DFT results

FrKNaSb [P-3m1, no. 164]
functional: r2SCAN+D3(BJ)+SOC
cell volume: 335.6 Å³
number of formula units Z: 2

InAlAs2 [R3m, no. 160]
functional: r2SCAN+rVV10
unit-cell volume (hexagonal axes): 303.6 Å³
number of formula units Z: 3

yttrium hafnate pyrochlore
functional: DFT (PBE)
volume of the conventional unit cell: 1165 Å³
number of formula units Z: 8

Fe2CoGe [F-43m, no. 216]
functional: DFT (r2SCAN)
conventional cell volume (Z = 4): 185.2 Å³

Zr4AuCu [Cmmm, no. 65]
functional: hybrid DFT (HSE06)
volume of the unit cell: 244.9 Å³
number of atoms in the cell: 12
volume per atom: 20.41 Å³

HfZrSiGe [Pm, no. 6]
functional: DFT (r2SCAN)
volume of the conventional unit cell: 142.3 Å³
number of atoms in the cell: 8
volume per atom: 17.79 Å³

Ru2GeSi [P2_1, no. 4]
functional: DFT (r2SCAN)
unit cell volume: 109.5 Å³
number of formula units Z: 2
volume per atom: 13.69 Å³

Ag9Cu [Pmmm, no. 47]
functional: hybrid DFT (HSE06)
conventional cell volume: 172.2 Å³
number of atoms in the cell: 10

RbCdIrI4Cl2 [C2, no. 5]
functional: hybrid DFT (HSE06)
unit cell volume (Z = 2): 687.3 Å³

rock-salt ScN [Fm-3m]
functional: DFT (PBEsol)
unit cell volume: 88.99 Å³
number of atoms in the cell: 8

SrPt2CuGa [I-4m2, no. 119]
functional: DFT (PBEsol)
volume of the unit cell: 189.2 Å³
number of atoms in the cell: 10
volume per atom: 18.92 Å³

Ag2Cr2TiSe6 [P-31m, no. 162]
functional: DFT (PBEsol)
volume of the unit cell: 220.2 Å³
number of formula units Z: 1

Mg5CdPt4Au2 [I4/mmm, no. 139]
functional: MS0
unit-cell volume: 385.0 Å³
number of formula units Z: 2

Nb4RhCu [Cmmm]
functional: DFT (r2SCAN)
volume of the conventional unit cell: 198.4 Å³
number of atoms in the cell: 12
volume per atom: 16.53 Å³

titanium(IV) oxide [Pnma, no. 62]
functional: GFN1-xTB (tight binding)
remark: doubtful: it relaxed to a cell whose proportions differ from the given one's by over 8%
volume of the conventional unit cell: 178.1 Å³
number of atoms in the cell: 12

magnesium hexafluorostannate [C2/m, no. 12]
functional: WC
unit cell volume (Z = 2): 228.0 Å³

nickel(II) antimonate [P4_2/mnm, no. 136]
functional: DFT (r2SCAN)
cell volume V (Z = 2): 200.5 Å³
volume per atom: 11.14 Å³

La2MgZn5 [Cmcm]
functional: DFT (r2SCAN)
unit cell volume: 697.0 Å³
number of atoms in the cell: 32
volume per atom: 21.78 Å³

Ag5Zn [P-6m2]
functional: hybrid DFT (HSE06)
unit-cell volume (6 atoms): 104.0 Å³
volume per atom: 17.33 Å³

ZnInGaAsPS [Cm, no. 8]
functional: DFT (r2SCAN)
volume of the conventional unit cell (12 atoms): 271.9 Å³

Sc3Hf2TaCo6 [Cmmm, no. 65]
functional: SevenNet-l3i5 (machine-learned potential)
conventional cell volume: 374.7 Å³
number of formula units Z: 2
volume per atom: 15.61 Å³

zinc telluride [R3m, no. 160]
functional: DFT (r2SCAN)
volume of the conventional unit cell (hexagonal axes, 18 atoms): 514.4 Å³

Au2SnSTe2 [P3m1, no. 156]
functional: SG4
conventional cell volume (6 atoms): 136.5 Å³

thallous perrhenate [Pnma, no. 62]
functional: DFT (r2SCAN)
unit-cell volume (24 atoms): 437.0 Å³
volume per atom: 18.21 Å³

HgAlSCl [P3m1]
functional: rVV10
unit-cell volume (4 atoms): 105.4 Å³

ordered Mg0.5Zn0.5O [P-4m2, no. 115]
functional: DFT (r2SCAN)
conventional cell volume: 47.24 Å³
number of atoms in the cell: 4
volume per atom: 11.81 Å³

SnWO5 [I4mm, no. 107]
functional: DFT (PBEsol)
cell volume: 260.3 Å³
number of atoms in the cell: 14
volume per atom: 18.59 Å³

L12 PdNi3 [Pm-3m]
functional: EAM (force field)
unit-cell volume (Z = 1): 48.07 Å³

Ta10MoWCo8 [I4/mmm, no. 139]
functional: DFT (r2SCAN)
unit cell volume: 583.3 Å³
number of formula units Z: 2

K2TiCl6 [P-3m1]
functional: DFT (r2SCAN)
conventional cell volume (Z = 1): 235.5 Å³

RbFeF6 [R-3m]
functional: vdW-DF2
unit-cell volume (hexagonal axes, 24 atoms): 379.6 Å³

indium monophosphide [P4_2/mnm, no. 136]
functional: PET-OMat-S (machine-learned potential)
unit cell volume (Z = 4): 223.0 Å³